First-principles data

Task: estimate the r²SCAN+rVV10 result for trigonal WZr2S3Se3 (P3m1).
Answer: unit cell volume (9 atoms) 201.7 Å³ and volume per atom 22.41 Å³

Q: What does DFT-PBE give for monoclinic KVTe2 (P21/m)?
A: The unit cell volume is 236.2 Å³ and the number of formula units Z is 2.

Task: estimate the r²SCAN+rVV10 result for rhombohedral Hf4Te3SeH4I4 (R3m).
Answer: unit cell volume (hexagonal axes, 48 atoms) 1068 Å³

Q: What does DFT-r2SCAN give for tetragonal ScCrIr6 (P4/mmm)?
A: The unit cell volume (Z = 1) is 114.4 Å³.

Q: What does DFT-r2SCAN give for hexagonal CdS (P63mc)?
A: The unit cell volume (16 atoms) is 406.3 Å³.

Q: What does DFT-r2SCAN give for orthorhombic BaRuF5 (P212121)?
A: The unit cell volume is 399.8 Å³ and the number of formula units Z is 4.

Task: estimate the PET-OMat-S (machine-learned potential) result for orthorhombic ordered Mg0.375Cd0.25Zn0.375Te (Cmm2).
Answer: unit cell volume (32 atoms) 1057 Å³

Q: What does DFT-PBE give for SnCSi2O8 (C2)?
A: The unit cell volume (Z = 2) is 305.7 Å³ and the volume per atom is 12.74 Å³.

Q: What does r²SCAN+rVV10+SOC give for monoclinic C3FN (P21/m)?
A: The unit cell volume (10 atoms) is 145.6 Å³ and the volume per atom is 14.56 Å³.

Q: What does r²SCAN+rVV10 give for monoclinic EuPtBr6 (C2/c)?
A: The unit cell volume is 912.0 Å³ and the number of atoms in the cell is 32.

Q: What does DFT-PBEsol give for rhombohedral Cr3N2 (R-3c)?
A: The unit cell volume (hexagonal axes) is 264.6 Å³ and the number of formula units Z is 6.

Q: What does DFT-PBEsol give for Hg7Cu (Cmmm)?
A: The unit cell volume is 340.4 Å³ and the number of formula units Z is 2.

Task: estimate the HSE03 result for monoclinic SbSAt (P21/m).
Answer: unit cell volume (Z = 2) 230.5 Å³

Q: What does PET-MAD-S 1.6 (machine-learned potential) give for Ti2PtSi2 (P4/mbm)?
A: The unit cell volume is 147.8 Å³ and the number of atoms in the cell is 10.

Task: estimate the r²SCAN+D4 result for monoclinic NbOBr2 (C2).
Answer: unit cell volume 373.0 Å³, number of formula units Z 4 and volume per atom 23.31 Å³

Q: What does CHGNet 0.3.0 (machine-learned potential) give for trigonal ordered Hf0.5Ti1.5NbN3 (P3m1)?
A: The unit cell volume is 124.8 Å³ and the number of atoms in the cell is 12.

Q: What does DFT-PBEsol give for trigonal CoRhAl (P3m1)?
A: The unit cell volume (Z = 1) is 37.88 Å³.

Task: estimate the DFT-PBEsol result for orthorhombic Pb2O3 (Cmcm).
Answer: unit cell volume (20 atoms) 301.9 Å³

Task: estimate the MACE-MPA-0 (machine-learned potential) result for Al6N2P3As (P3m1).
Answer: unit cell volume (12 atoms) 210.2 Å³

Task: estimate the DFT-r2SCAN result for trigonal InGa4AlN6 (P3m1).
Answer: unit cell volume 143.1 Å³, number of formula units Z 1 and volume per atom 11.92 Å³

Q: What does DFT-PBEsol give for triclinic Ag3Zn4Al4 (P-1)?
A: The unit cell volume (11 atoms) is 170.9 Å³ and the volume per atom is 15.54 Å³.

Task: estimate the DFT-r2SCAN result for orthorhombic Pd8Ge3Si (Pmm2).
Answer: unit cell volume 177.6 Å³, number of formula units Z 1 and volume per atom 14.80 Å³

Task: estimate the DFT-PBEsol result for cubic Rb3TeF (Pm-3m).
Answer: unit cell volume 163.5 Å³ and number of formula units Z 1

Q: What does r²SCAN+rVV10 give for 1T-TiSe2?
A: The unit cell volume (3 atoms) is 66.06 Å³ and the volume per atom is 22.02 Å³.

Task: estimate the GFN1-xTB (tight binding) result for monoclinic Mo3TeS2Se3 (Cm) (remark: doubtful: it relaxed to a cell whose proportions differ from the given one's by over 8%).
Answer: unit cell volume (Z = 2) 346.0 Å³

Task: estimate the DFT-r2SCAN result for cubic Hf3S4 (Pm-3m).
Answer: unit cell volume (Z = 1) 133.1 Å³ and volume per atom 19.02 Å³

Q: What does PET-OMAD-S (machine-learned potential) give for Ca2Ga2O5 (Ima2)?
A: The unit cell volume (36 atoms) is 433.1 Å³.

Task: estimate the r²SCAN+SOC result for L12 ScRh3.
Answer: unit cell volume 59.14 Å³ and number of formula units Z 1

Task: estimate the r²SCAN+rVV10 result for Rb4SnBr6 (R-3c).
Answer: unit cell volume (hexagonal axes) 2441 Å³ and number of formula units Z 6

Q: What does DFT (LDA) give for ordered Hf0.5Zr0.5O2 (P-4m2)?
A: The unit cell volume is 64.14 Å³, the number of atoms in the cell is 6 and the volume per atom is 10.69 Å³.

Task: estimate the PET-OMat-S (machine-learned potential) result for Zr3B2 (P4/mbm).
Answer: unit cell volume (Z = 2) 151.6 Å³

Task: estimate the DFT-r2SCAN result for hexagonal RbCuF4 (P-62m).
Answer: unit cell volume 272.5 Å³ and number of formula units Z 3